DFT results

KYRuH6 (F-43m) was studied in MACE-MPA-0 (machine-learned potential), where its lowest optical phonon at the zone centre (negative if imaginary) equals 121.6 cm⁻¹.
Within HSE, tetragonal ScRhNi<sub>2</sub> (P4/mmm, tetragonal) (on the lattice of ScRhPt2) is found to have a lowest optical phonon at the zone centre (negative if imaginary) of 113.8 cm⁻¹.
ordered WRuGe<sub>0.5</sub>Si<sub>3.5</sub> (P4mm) was studied in MACE-MPA-0 (machine-learned potential), where its lowest optical phonon at the zone centre (negative if imaginary) equals 58.56 cm⁻¹.
Within r²SCAN, TiAlCo<sub>4</sub> (F-43m) (remark: doubtful) is found to have a lowest optical phonon at the zone centre (negative if imaginary) of 120.5 cm⁻¹.
BiGaF<sub>6</sub> (R-3) (+1% biaxial strain parallel to (11-20), zero out-of-plane strain) was studied in PET-OMAD-S (machine-learned potential), where its lowest optical phonon at the zone centre (negative if imaginary) equals 86.92 cm⁻¹.
Within PET-OMat-S (machine-learned potential), L10 AuCu (P4/mmm) is found to have a lowest optical phonon at the zone centre (negative if imaginary) of 147.0 cm⁻¹.
Within HSE06+D3(BJ), AuSbS<sub>2</sub> (Pnma) is found to have a lowest optical phonon at the zone centre (negative if imaginary) of -29.90 cm⁻¹.
cadmium selenide (Fm-3m) ((001) biaxial strain, ε = +2%) was studied in PET-OMat-S (machine-learned potential), where its lowest optical phonon at the zone centre (negative if imaginary) equals 39.37 cm⁻¹.
ordered Sr<sub>0.25</sub>Ca<sub>0.75</sub>O (Pm-3m) ((001) biaxial strain, ε = +3%) was studied in r2SCAN+D3(BJ)-ATM, where its lowest optical phonon at the zone centre (negative if imaginary) equals 125.1 cm⁻¹, its mean electronic relative permittivity equals 3.514, its long-wavelength refractive index (mean over directions) equals 1.875 and its birefringence (extraordinary less ordinary index) equals 0.009.
Li<sub>2</sub>ZnSiSe<sub>4</sub> (I-4) (lattice parameters set to Li<sub>2</sub>CdSiSe<sub>4</sub> values) was studied in PET-MAD-S 1.6 (machine-learned potential), where its lowest optical phonon at the zone centre (negative if imaginary) equals 68.70 cm⁻¹.
Sr<sub>3</sub>Sc<sub>2</sub>Cu<sub>2</sub>O<sub>5</sub>Se<sub>2</sub> (I4/mmm) was studied in r2SCAN+D3(BJ), where its lowest optical phonon at the zone centre (negative if imaginary) equals 27.00 cm⁻¹, its mean electronic relative permittivity equals 5.398, its long-wavelength refractive index (mean over directions) equals 2.323 and its birefringence (extraordinary less ordinary index) equals -0.127.
CaZnBr<sub>2</sub> (R-3m) was studied in GGA-PBEsol, where its lowest optical phonon at the zone centre (negative if imaginary) equals 19.48 cm⁻¹, its mean electronic relative permittivity equals 3.923, its long-wavelength refractive index (mean over directions) equals 1.981 and its birefringence (extraordinary less ordinary index) equals -0.085.
Within GGA-PBEsol, ordered In<sub>0.2</sub>Al<sub>0.8</sub>Sb<sub>0.2</sub>As<sub>0.8</sub> (Imm2) (+1.5% biaxial strain parallel to (001), zero out-of-plane strain) is found to have a lowest optical phonon at the zone centre (negative if imaginary) of 51.10 cm⁻¹.
Within DFT-LDA, GaGeP (P3m1) (+4.5% shear deformation between [0001] and [11-20]) is found to have a lowest optical phonon at the zone centre (negative if imaginary) of 62.64 cm⁻¹.
Within GGA-PBEsol, lutetium arsenate (I4<sub>1</sub>/a) is found to have a lowest optical phonon at the zone centre (negative if imaginary) of 117.8 cm⁻¹, a mean electronic relative permittivity of 4.165, a long-wavelength refractive index (mean over directions) of 2.041 and a birefringence (extraordinary less ordinary index) of -0.050.
Within GGA-PBEsol, TiW<sub>2</sub>Sb (P4<sub>2</sub>/mmc) is found to have a lowest optical phonon at the zone centre (negative if imaginary) of 92.53 cm⁻¹, a resistivity from phonons at 300 K (in the basal plane) of 25.07 μΩ cm, a resistivity from phonons at 300 K (along c) of 42.56 μΩ cm, an electron-phonon coupling constant λ of 0.492 and an electrons' mean free path at 300 K of 4.623 nm.
TiIr (Pnma) was studied in PET-OMat-S (machine-learned potential), where its lowest optical phonon at the zone centre (negative if imaginary) equals 74.11 cm⁻¹.
palmierite-type Ba<sub>3</sub>Nb<sub>2</sub>O<sub>8</sub> was studied in r²SCAN, where its lowest optical phonon at the zone centre (negative if imaginary) equals -48.76 cm⁻¹.
Within MACE-MPA-0 (machine-learned potential), Mg4IrPtIn2 (P-6m2) is found to have a lowest optical phonon at the zone centre (negative if imaginary) of 52.66 cm⁻¹.
NiCu3Ag2 (P-3m1) was studied in PET-OMat-S (machine-learned potential), where its lowest optical phonon at the zone centre (negative if imaginary) equals 45.23 cm⁻¹.
Within optB88-vdW, LaIBr<sub>2</sub> (Cmc2<sub>1</sub>) (uniaxial strain ε = +2% along [100]) is found to have a lowest optical phonon at the zone centre (negative if imaginary) of 48.54 cm⁻¹.
ordered In<sub>0.25</sub>Ga<sub>0.5</sub>Al<sub>0.25</sub>Sb (I-4) (uniaxial strain ε = +1% along [110]) was studied in r²SCAN, where its lowest optical phonon at the zone centre (negative if imaginary) equals 55.59 cm⁻¹.
Within GGA-PBEsol, LaAlTe<sub>2</sub> (Pm) (-3.6% uniaxial deformation along [001], cell otherwise fixed) is found to have a lowest optical phonon at the zone centre (negative if imaginary) of 76.29 cm⁻¹.
Within PET-OMat-S (machine-learned potential), NaTbO<sub>2</sub> (I4<sub>1</sub>/amd) ((001) biaxial strain, ε = -1%) is found to have a lowest optical phonon at the zone centre (negative if imaginary) of 67.64 cm⁻¹.